First-principles data

Task: estimate the PET-OMat-S (machine-learned potential) result for BaCaPBr in No. 166 (remark: doubtful: it relaxed to a cell whose proportions differ from the given one's by over 8%).
Answer: cell volume (hexagonal axes) 876.4 Å³ and number of atoms in the cell 24

Q: What does MACE-MPA-0 (machine-learned potential) give for Sr3Ru2O5Br2 in I4/mmm?
A: The unit cell volume is 424.2 Å³ and the number of atoms in the cell is 24.

Task: estimate the DFT-r2SCAN result for CaNiRuB₂ in No. 119.
Answer: volume of the unit cell 137.1 Å³ and number of atoms in the cell 10

Task: estimate the DFT-r2SCAN result for Cd₂Hg₄SeS₅ in No. 1.
Answer: conventional cell volume (Z = 1) 317.7 Å³ and volume per atom 26.48 Å³

Q: What does vdW-DF-cx give for Bi₂Ge₃O₉ in No. 176?
A: The cell volume is 416.1 Å³, the number of formula units Z is 2 and the volume per atom is 14.86 Å³.

Q: What does DFT-r2SCAN give for Co₂RuPb₃ in No. 51?
A: The cell volume is 244.9 Å³ and the number of atoms in the cell is 12.

Task: estimate the HISS result for Ta₂Mo in No. 123.
Answer: volume of the unit cell 102.2 Å³ and number of formula units Z 2

Task: estimate the DFT-r2SCAN result for In₄N₂PAs in No. 8.
Answer: cell volume 333.7 Å³ and number of atoms in the cell 16

Task: estimate the RPBE result for Rb₂CO₃ in No. 14 (remark: it relaxed far from the starting structure).
Answer: cell volume V (24 atoms) 508.8 Å³

Task: estimate the DFT-r2SCAN result for B2 NiTi in No. 221.
Answer: cell volume V 26.69 Å³ and number of formula units Z 1

Task: estimate the DFT-PBEsol result for CuMgPtSb in No. 216.
Answer: volume of the conventional unit cell 266.6 Å³, number of formula units Z 4 and volume per atom 16.66 Å³

Task: estimate the DFT-HSE06 result for CdPtF₆ in No. 148.
Answer: unit cell volume (hexagonal axes, 24 atoms) 356.4 Å³